Computed values

r2SCAN gives Rb3TaSeTe3 [R3m] an average volume per atom of 42.2 Å³ per atom.

r2SCAN gives trigonal RuMoHf [P-3m1] an average volume per atom of 16.4 Å³ per atom.

r2SCAN gives Hf3Ir7Si4 [C2/m] an average volume per atom of 15.2 Å³ per atom.

r²SCAN+rVV10 predicts that tetragonal Ca4Sb2S [I4/mmm] has an average volume per atom of 30.6 Å³ per atom.

r²SCAN+U predicts that trigonal Mo4MnK4O15 [P-3] has an average volume per atom of 15.9 Å³ per atom.

r2SCAN gives hexagonal BiFeTi3Sc3Sb [P-62c] an average volume per atom of 20.6 Å³ per atom.

HSE06 gives orthorhombic Cs2TeS2 [Cmc2_1] an average volume per atom of 38.0 Å³ per atom.

PBEsol predicts that antiperovskite Li3TeH has an average volume per atom of 14.3 Å³ per atom.